DFT results

Crystal  Space group  System  Functional  Remark  Result
As4HgMgSn2  I-4, no. 82  at 300 K  r²SCAN+rVV10  -  a-axis phonon thermal conductivity κ_ph 2.5 W/m-K; lattice contribution to the b-axis thermal conductivity 2.5 W/m-K; lattice thermal conductivity along [001] 2.0 W/m-K
Ca2FP  Pmmn, no. 59  at 300 K  r2SCAN meta-GGA  -  a-axis phonon thermal conductivity κ_ph 6.6 W/m-K; lattice contribution to the b-axis thermal conductivity 8.1 W/m-K; lattice thermal conductivity along [001] 5.3 W/m-K
Cs2O9V4  P42/m, no. 84  at 600 K  r²SCAN+U  -  κ_lat 0.99 W/m-K; lattice contribution to thermal conductivity in the isotopically pure limit 1.0 W/m-K; κ_L at 100 nm grain size 0.94 W/m-K; lattice heat diffusivity 0.44 mm²/s; C_V 2.26 MJ/(m³ K); heat-capacity-weighted relative anharmonic linewidth (% of phonon frequency) 7.1
ordered Mg0.5Zn0.5Se  Pmn21, no. 31  at 300 K  r²SCAN+rVV10  -  a-axis phonon thermal conductivity κ_ph 14 W/m-K; lattice contribution to the b-axis thermal conductivity 12 W/m-K; lattice thermal conductivity along [001] 12 W/m-K
BaF8O2V2  P-1, no. 2  at 600 K  r²SCAN+rVV10  -  a-axis phonon thermal conductivity κ_ph 0.93 W/m-K; lattice contribution to the b-axis thermal conductivity 1.1 W/m-K; lattice thermal conductivity along [001] 0.96 W/m-K
In2P4SnZn  I-42m, no. 121  at 300 K  r2SCAN meta-GGA  -  a-axis phonon thermal conductivity κ_ph 38 W/m-K; lattice contribution to the b-axis thermal conductivity 38 W/m-K; lattice thermal conductivity along [001] 39 W/m-K
Ca2Na3O6Ta  Fddd, no. 70  at 300 K  r2SCAN meta-GGA  -  κ_lat 4.5 W/m-K; lattice contribution to thermal conductivity in the isotopically pure limit 4.5 W/m-K; κ_L at 100 nm grain size 3.0 W/m-K; lattice heat diffusivity 1.7 mm²/s; C_V 2.66 MJ/(m³ K); heat-capacity-weighted relative anharmonic linewidth (% of phonon frequency) 2.1
V2O2(CN2)  P-3m1  at 600 K  r2SCAN meta-GGA  -  a-axis phonon thermal conductivity κ_ph 4.8 W/m-K; lattice contribution to the b-axis thermal conductivity 4.8 W/m-K; lattice thermal conductivity along [001] 4.3 W/m-K
P6Sr3UY2  C2/m, no. 12  at 300 K  r²SCAN+rVV10  -  a-axis phonon thermal conductivity κ_ph 9.5 W/m-K; lattice contribution to the b-axis thermal conductivity 8.8 W/m-K; lattice thermal conductivity along [001] 8.5 W/m-K
Cr2NiO6Ti  R3, no. 146  at 600 K  r²SCAN+U  -  κ_lat 8.8 W/m-K; lattice contribution to thermal conductivity in the isotopically pure limit 8.8 W/m-K; κ_L at 100 nm grain size 6.0 W/m-K; lattice heat diffusivity 2.3 mm²/s; C_V 3.83 MJ/(m³ K); heat-capacity-weighted relative anharmonic linewidth (% of phonon frequency) 2.3
ordered Mg0.2Cd0.8Se  R3m, no. 160  at 300 K  r²SCAN+rVV10  -  a-axis phonon thermal conductivity κ_ph 5.4 W/m-K; lattice contribution to the b-axis thermal conductivity 5.4 W/m-K; lattice thermal conductivity along [001] 3.6 W/m-K
NbO4Rh  I41md, no. 109  at 600 K  r2SCAN meta-GGA  -  κ_lat 5.5 W/m-K; lattice contribution to thermal conductivity in the isotopically pure limit 5.5 W/m-K; κ_L at 100 nm grain size 4.2 W/m-K; lattice heat diffusivity 1.6 mm²/s; C_V 3.38 MJ/(m³ K); heat-capacity-weighted relative anharmonic linewidth (% of phonon frequency) 3.9
CaNbO7Si2  C2, no. 5  at 600 K  r2SCAN meta-GGA  -  a-axis phonon thermal conductivity κ_ph 2.5 W/m-K; lattice contribution to the b-axis thermal conductivity 1.9 W/m-K; lattice thermal conductivity along [001] 2.6 W/m-K
CoFeS2  Aem2, no. 39  at 300 K  r²SCAN+rVV10  -  κ_lat 8.8 W/m-K; lattice contribution to thermal conductivity in the isotopically pure limit 8.8 W/m-K; κ_L at 100 nm grain size 5.4 W/m-K; lattice heat diffusivity 4.2 mm²/s; C_V 2.09 MJ/(m³ K); heat-capacity-weighted relative anharmonic linewidth (% of phonon frequency) 1.7
Mn2O6Pd  P-31m, no. 162  at 300 K  r²SCAN+U+rVV10  -  a-axis phonon thermal conductivity κ_ph 150 W/m-K; lattice contribution to the b-axis thermal conductivity 150 W/m-K; lattice thermal conductivity along [001] 5.0 W/m-K
Co4CuGaS8  F-43m, no. 216  at 600 K  r2SCAN meta-GGA  -  κ_lat 9.4 W/m-K; lattice contribution to thermal conductivity in the isotopically pure limit 9.4 W/m-K; κ_L at 100 nm grain size 5.3 W/m-K; lattice heat diffusivity 3.7 mm²/s; C_V 2.57 MJ/(m³ K); heat-capacity-weighted relative anharmonic linewidth (% of phonon frequency) 1.3
Ba2F6OSn  Cc, no. 9  at 300 K  r2SCAN meta-GGA  -  a-axis phonon thermal conductivity κ_ph 1.2 W/m-K; lattice contribution to the b-axis thermal conductivity 1.1 W/m-K; lattice thermal conductivity along [001] 1.6 W/m-K
NiMnS4  C2/m  at 300 K  r²SCAN+rVV10  metallic, and in good metals electrons carry most of the heat; the lattice part leaves out scattering by electrons, so may be too high  κ_lat 37 W/m-K; lattice contribution to thermal conductivity in the isotopically pure limit 38 W/m-K; κ_L at 100 nm grain size 20 W/m-K; lattice heat diffusivity 17 mm²/s; C_V 2.11 MJ/(m³ K); heat-capacity-weighted relative anharmonic linewidth (% of phonon frequency) 0.38
BaGd2O4  Pnma, no. 62  at 600 K  r2SCAN meta-GGA  -  a-axis phonon thermal conductivity κ_ph 1.9 W/m-K; lattice contribution to the b-axis thermal conductivity 3.6 W/m-K; lattice thermal conductivity along [001] 1.7 W/m-K
Ba3FeS6U  R-3c, no. 167  at 300 K  r²SCAN+rVV10  -  κ_lat 1.6 W/m-K; lattice contribution to thermal conductivity in the isotopically pure limit 1.6 W/m-K; κ_L at 100 nm grain size 1.1 W/m-K; lattice heat diffusivity 1.0 mm²/s; C_V 1.53 MJ/(m³ K); heat-capacity-weighted relative anharmonic linewidth (% of phonon frequency) 3.4
Bi2CaO4  C2/m, no. 12  at 300 K  r²SCAN+rVV10  -  κ_lat 4.2 W/m-K; lattice contribution to thermal conductivity in the isotopically pure limit 4.2 W/m-K; κ_L at 100 nm grain size 3.1 W/m-K; lattice heat diffusivity 2.0 mm²/s; C_V 2.07 MJ/(m³ K); heat-capacity-weighted relative anharmonic linewidth (% of phonon frequency) 3.2
Br9Cs3Tb2  R-3c, no. 167  at 300 K  r²SCAN+rVV10  -  κ_lat 0.29 W/m-K; lattice contribution to thermal conductivity in the isotopically pure limit 0.29 W/m-K; κ_L at 100 nm grain size 0.27 W/m-K; lattice heat diffusivity 0.26 mm²/s; C_V 1.12 MJ/(m³ K); heat-capacity-weighted relative anharmonic linewidth (% of phonon frequency) 6.4
HgWO4  C2/c  at 600 K  r2SCAN meta-GGA  -  κ_lat 1.5 W/m-K; lattice contribution to thermal conductivity in the isotopically pure limit 1.5 W/m-K; κ_L at 100 nm grain size 1.4 W/m-K; lattice heat diffusivity 0.55 mm²/s; C_V 2.78 MJ/(m³ K); heat-capacity-weighted relative anharmonic linewidth (% of phonon frequency) 4.9
ClH2LuO2  P21/m, no. 11  at 300 K  r²SCAN+rVV10  -  κ_lat 5.5 W/m-K; lattice contribution to thermal conductivity in the isotopically pure limit 5.6 W/m-K; κ_L at 100 nm grain size 3.9 W/m-K; lattice heat diffusivity 2.3 mm²/s; C_V 2.42 MJ/(m³ K)